At the r2SCAN meta-GGA level, NbMoSi2N5 (P3m1) shows a formation enthalpy of -0.98 eV per atom.
According to r2SCAN meta-GGA, Ti3Sn2O10 (Cmm2) (remark: signs depend on the cell's orientation) has a frequency-doubling coefficient d33 of -1.67 pm/V, a frequency-doubling coefficient d31 of -0.91 pm/V and a frequency-doubling coefficient d32 of -0.20 pm/V.
At the r2SCAN meta-GGA level, Zn4B2O7 (C2) shows an electron density-of-states effective mass of 0.48 m_0, an effective conduction band density of states (300 K) of 8.3e+18 per cm³, an energy difference between the first and second conduction bands of 1.72 eV, a hole effective mass of 8.1 m_0, an effective hole mass for density of states calculations of 6.0 m_0 and a N_V (300 K) of 3.7e+20 per cm³.
According to r²SCAN+U+rVV10, CuCr2O7·2H2O (P21/c) has a distance to the convex hull of 12 meV per atom and a mass per unit volume of 3.08 g/cm3. As measured, CuCr2O7(H2O)2 (P-1) has a density of 2.283 g/cm³.